{"compound": "AgAlSe2 (silver aluminum selenide)", "space_group": "R-3m, rhombohedral", "system": "(01-15) slab, top layer half a plane of Ag, then Se, from the bulk band edges", "method": "r²SCAN", "surface electron affinity χ [eV]": 4.6}
{"compound": "cubic Mn2RhSn", "method": "r²SCAN", "remark": "elastically unstable", "C11 [GPa]": 124, "C12 [GPa]": 130, "C44 [GPa]": 89.1}
{"compound": "Ag3TeO4F", "space_group": "P-43m, cubic", "method": "GGA-PBEsol", "heat of formation [eV per atom]": -0.5}
{"compound": "Ba2PdGa", "space_group": "R3m", "method": "TM", "mean density of states in a window of roughly ±0.2 eV centred on E_F [states/eV per atom]": 1.101, "⟨v_F⟩ [10⁵ m/s]": 2.791}
{"compound": "HgCd2S3", "space_group": "Cmc2_1, orthorhombic", "system": "sulfur on the mercury site, defect formation energy minimized over growth conditions", "method": "r2SCAN+rVV10 with HSE06 band edges", "remark": "further charges may be stable", "formation energy E_f of the defect with charge +2 for a Fermi level at the top of the valence band [eV]": 1.03, "formation energy E_f of the defect with charge +1 for a Fermi level at the top of the valence band [eV]": 1.18, "formation energy E_f of the defect with charge 0 for a Fermi level at the top of the valence band [eV]": 1.83, "formation energy E_f of the defect with charge -1 for a Fermi level at the top of the valence band [eV]": 3.31, "formation energy E_f of the defect with charge -2 for a Fermi level at the top of the valence band [eV]": 4.76}
{"compound": "a-Zn0.53Sn0.34W0.13Ox", "method": "r2SCAN+rVV10", "remark": "a learned potential made the glass", "harmonic c_V at 100 K [J/(g K)]": 0.184, "harmonic c_V at 150 K [J/(g K)]": 0.263, "harmonic c_V at 200 K [J/(g K)]": 0.323, "harmonic c_V at 250 K [J/(g K)]": 0.368, "harmonic c_V at room temperature [J/(g K)]": 0.401, "harmonic c_V at 400 K [J/(g K)]": 0.443}
{"compound": "Zr5AuIn4", "space_group": "P4/mmm, tetragonal", "method": "r²SCAN", "C11 [GPa]": 163, "C12 [GPa]": 69.5, "C13 [GPa]": 83.3, "C33 [GPa]": 156, "C44 [GPa]": 82.9, "C66 [GPa]": 38.8}
{"compound": "Rb3Mg2Br2Cl5", "space_group": "I4/mmm, tetragonal", "method": "HSE06", "calculated smallest valence-to-conduction band separation at the same k-point [eV]": 5.81, "calculated electronic band gap E_g with SOC included [eV]": 5.68}
{"compound": "LaAuAl", "space_group": "Imm2, orthorhombic", "method": "r²SCAN", "C11 [GPa]": 148, "C12 [GPa]": 47.4, "C13 [GPa]": 55.8, "C22 [GPa]": 108, "C23 [GPa]": 55.9, "C33 [GPa]": 108}
{"compound": "C12H19NOZn", "space_group": "P-1", "method": "r2SCAN+rVV10 shifted to the HSE06 gap", "real part of the refractive index at 589 nm with the electric field 25° off the a axis": 1.59, "index of refraction at 589 nm for light polarized 36° from the c-axis": 1.77, "index of refraction at 589 nm for light polarized 54° from the c-axis": 1.78}
{"compound": "LiAsF6 (lithium hexafluoroarsenate)", "space_group": "R-3, rhombohedral", "system": "self-localized electron", "method": "r²SCAN", "polaron binding energy [eV]": 1.91, "trap level below the conduction band edge [eV]": 4.31, "structural distortion energy ΔE_dist [eV]": 2.40, "hopping energy barrier E_hop [eV]": 0.92}
{"compound": "NiGe2 (nickel digermanide)", "space_group": "Cmce, orthorhombic", "system": "(001) slab, top layer half a plane of Ge, then Ge", "method": "r²SCAN", "work function φ [eV]": 4.7}
{"compound": "Cs4SrMg3F12", "space_group": "R-3m, rhombohedral", "method": "r²SCAN", "distance to the convex hull [meV atom⁻¹]": 0.0, "cohesive energy E_c [eV per atom]": 4.58, "density [g/cm³]": 4.35}
{"compound": "BaVF5", "space_group": "P2_12_12_1, orthorhombic", "method": "HSE06", "optical dielectric constant": 2.40, "n": 1.55, "refractive index anisotropy (Δn)": 0.030, "sub-bandgap reflectance": 0.046, "electronic polarizability α_e [Å³ per formula unit]": 7.62}
{"compound": "Co12Rh3Pt", "space_group": "Imm2, orthorhombic", "system": "double counting: fixed, kelvin: 600", "method": "r2SCAN+DMFT at 600 K with a fixed double counting, paramagnetic", "DMFT spectral gap in the paramagnetic state [eV]": 0.0, "largest long-lived local moment along one axis in paramagnetic DMFT [μB]": 0.71}
{"compound": "CaMgPd6", "space_group": "P4/mmm, tetragonal", "method": "r²SCAN", "ρ × λ (worst axis) [×10⁻¹⁶ Ω m²]": 12.6}
{"compound": "YHfSbO6", "space_group": "P-31c, trigonal", "system": "free carriers (electrons)", "method": "r2SCAN + SOC", "highest power factor normalised by the relaxation time at room temperature with a Seebeck coefficient of magnitude no less than 100 microvolts per K [×10¹⁰ W/(m K² s)]": 3.3}
{"compound": "Mn3Sb5O9I3", "space_group": "P-1, triclinic", "method": "r2SCAN+U+rVV10", "magnetization M [μB per atom]": 0.0}
{"compound": "DyCuS2", "space_group": "Pnma", "method": "r²SCAN", "remark": "4f levels left out", "distance to the convex hull [meV atom⁻¹]": 0.0, "density [g/cm³]": 5.85}
{"compound": "Tl2PbZrS4", "space_group": "C2/c, monoclinic", "method": "HSE06 + SOC", "intrinsic Seebeck coefficient along the direction of highest electrical conductivity at 600 K [uV/K]": 64, "intrinsic Seebeck coefficient along the direction of highest electrical conductivity at 900 K [uV/K]": 40, "S (undoped, second-best conducting axis, 600 K) [uV/K]": -182, "S (undoped, second-best conducting axis, 900 K) [uV/K]": -128, "zero-doping Seebeck coefficient at 600 K in the third most conductive principal direction [uV/K]": -100, "zero-doping Seebeck coefficient at 900 K in the third most conductive principal direction [uV/K]": -87}
{"compound": "Zn2NI", "space_group": "Pnma, orthorhombic", "method": "r²SCAN", "bulk modulus B [GPa]": 64}
{"compound": "Sr3Al2Ge2", "space_group": "Immm, orthorhombic", "system": "positive charge carriers (holes)", "method": "HSE06 + SOC", "S (600 K, doping 1e+18 cm⁻³) [uV/K]": -3, "S (600 K, doping 1e+19 cm⁻³) [uV/K]": -3, "S (600 K, doping 1e+20 cm⁻³) [uV/K]": -4, "S (600 K, doping 1e+21 cm⁻³) [uV/K]": -8}
{"compound": "SrRhCoSi2", "space_group": "I-4m2, tetragonal", "method": "GGA-PBEsol", "atomic volume [A^3/atom]": 17}
{"compound": "Zr2Ti2Zn", "space_group": "C2/c, monoclinic", "method": "r²SCAN", "C46 [GPa]": 5.2}
{"compound": "Mg2Ir3Si", "space_group": "R-3m", "method": "r²SCAN", "DOS at the Fermi level (SOC included) [per eV per atom]": 0.81, "E_coh with spin-orbit coupling [eV per atom]": 5.06}
{"compound": "MgHfIr4Zn2", "space_group": "P4/mmm", "method": "r²SCAN", "L*": 78, "a* coordinate in CIELAB color space": -9, "yellowness (b*)": 4, "C*": 10}
{"compound": "Mg2CrRh3", "space_group": "Cmmm", "method": "r²SCAN", "d ln μ/d ln V of the magnetic moment μ": 0.96, "bulk modulus [GPa]": 147}
{"compound": "Ni3Fe", "space_group": "I4/mmm, tetragonal", "method": "HSE06", "calculated bandgap [eV]": 0.0}
{"compound": "Ba2NBr", "space_group": "R-3m, rhombohedral", "system": "positive charge carriers (holes)", "method": "HSE06 + SOC", "S (600 K, doping 1e+18 cm⁻³) [uV/K]": 773, "S (600 K, doping 1e+19 cm⁻³) [uV/K]": 575, "S (600 K, doping 1e+20 cm⁻³) [uV/K]": 377, "S (600 K, doping 1e+21 cm⁻³) [uV/K]": 186}
{"compound": "Li3GdSb2", "space_group": "P-3m1, trigonal", "method": "PBEsol+SOC", "mean density of states in a window of roughly ±0.2 eV centred on E_F [states/eV per atom]": 0.674, "maximum atom-resolved spin moment [μB]": 6.722, "magnitude of the largest atomic orbital magnetic moment [μB]": 0.122}
{"compound": "Ba2RuInO6", "space_group": "Fm-3m, cubic", "system": "+1% equibiaxial strain in (111)", "method": "SevenNet-0 (machine-learned potential)", "remark": "not the ground state; without LO-TO splitting", "top zone-centre optical mode [cm-1]": 690}
{"compound": "CoNi4Ru2Al4", "space_group": "P3m1", "method": "GGA-PBEsol", "a-axis lattice constant [Å]": 4.033, "lattice constant c [Å]": 9.814, "density [g/cm³]": 7.253, "mean nearest-neighbour distance [Å]": 2.408, "minimum distance from Ni to its nearest neighbors [Å]": 2.418, "maximum first-shell Ni–neighbour separation r_max [Å]": 2.875}